First-principles data

formula; space group; system; functional; result; measured
I4/mmm CaO2(001) on P4mm BaTiO3(100); -; -; r²SCAN+rVV10; "work of interfacial separation 0.880 J m-2; shortest interfacial contact distance 2.00 Å; dipole-induced potential shift at the interface -0.908 eV"; -
tetragonal TiHg; P4/mmm, No. 123; -; r2SCAN; "plasma energy ħω_p 4.39 eV; RMS Fermi velocity 4.54 ×10⁵ m/s; resistivity–mean free path product (ρλ) 12.4 ×10⁻¹⁶ Ω m²; smallest principal plasma frequency 3.50 eV; maximum Drude plasma frequency 4.77 eV; best-axis ρλ 10.8 ×10⁻¹⁶ Ω m²"; -
trigonal MgPdO3; P-31c, No. 163; -; r²SCAN+rVV10; "calculated density 5.65 g/cm^3; energy relative to the most stable decomposition products 58 meV per atom; cohesion energy 4.46 eV per atom"; -
Cu5Co7; P3m1; -; optB86b-vdW; net magnetization 0.9 Bohr magnetons per atom; -
orthorhombic Ba3SeS2; Immm, No. 71; -; r²SCAN+rVV10; "E_hull 6 meV per atom; cohesion energy 5.01 eV per atom; calculated density 4.55 g/cm^3"; -
tetragonal Na4SnS4; P-42_1c, No. 114; -; r2SCAN; "E_hull 0.0 meV per atom; cohesion energy 3.30 eV per atom; calculated density 2.64 g/cm^3; SOC-corrected formation energy -1.149 eV per atom"; density 2.64 g/cm³ (tetragonal, experimental density)
monoclinic C2H10Cl2N2; P2_1/c, No. 14; -; r²SCAN+rVV10; "E_hull 80 meV per atom; cohesion energy 3.68 eV per atom; calculated density 1.51 g/cm^3"; -
orthorhombic Ru3Si; Pmma, No. 51; -; r2SCAN; net magnetization 0.0 Bohr magnetons per atom; -
TiAl3-type Pd3In; I4/mmm; -3% biaxial strain in the (001) plane, other dimensions held; MS2; "average DOS within approximately ±0.2 eV of the Fermi level 0.482 states/eV per atom; average electron speed at the Fermi level 5.588 10⁵ m/s"; -
TiRu (100) [Pm-3m] on top of Sr2PdO3 (001) [Immm]; -; -; r²SCAN+rVV10; "shortest interfacial contact distance 1.75 Å; dipole-induced potential shift at the interface 1.26 eV"; -
2H-MoSe2; P63/mmc; Mo on Se's site, in the growth that favours it most; r²SCAN+rVV10 with HSE06 band edges; defect formation energy E^f for a mid-gap Fermi level 3.63 eV; -
GeSb4S7; P-3m1; -; r²SCAN+rVV10; "calculated density 4.61 g/cm^3; energy relative to the most stable decomposition products 87 meV per atom; cohesion energy 3.30 eV per atom"; -
MgZn2-type SmOs2; -; -; r2SCAN; "average partial charge on samarium by Bader partitioning 1.50 e; average partial charge on osmium by Bader partitioning -0.75 e"; -
monoclinic SrSe2F10; C2/c, No. 15; -; r²SCAN and r²SCAN+rVV10; highest polar LO phonon frequency 670 cm^-1; -
orthorhombic NiZrSnS3; Cmcm, No. 63; Mössbauer hyperfine parameters of 119Sn; r²SCAN+rVV10; "Sn Mössbauer isomer shift with respect to CaSnO3 or SnO2 3.55 mm/s; ΔEQ(Sn) 1.76 mm/s; electric field gradient Vzz at Sn -18.9 ×10²¹ V/m²; electric field gradient asymmetry η at the tin nucleus 0.88"; -
monoclinic CuGaTeS; Cc, No. 9; -; HSE06 with spin–orbit coupling; ni at 900 K 1.5e+15 per cm³; -